Within PET-OMat-S (machine-learned potential), La2 Pb1 Ru2 Si1 (No. 99) is found to have an incompressibility of 55 GPa. Within r²SCAN, Ag1 Ca1 F3 (No. 65) is found to have an a-axis hole effective mass of 5.1 m_0, a b-axis hole effective mass of 5.8 m_0 and a hole mass parallel to the c-axis of 48 m_0. Within r²SCAN with spin–orbit coupling, ordered GeSe0.75S0.25 (No. 2) is found to have a valence-band spin splitting of 0.00 meV, an α (VB spin splitting) of 0.00 eV Å, a spin splitting of the conduction band of 0.00 meV and a spin-splitting parameter α of the conduction band of 0.00 eV Å. Ta3Te2Se4 (P3m1) was studied in r²SCAN+rVV10, where its average partial charge on tantalum by Bader partitioning equals 1.52 e, its average partial charge on tellurium by Bader partitioning equals -0.59 e and its average partial charge on selenium by Bader partitioning equals -0.84 e.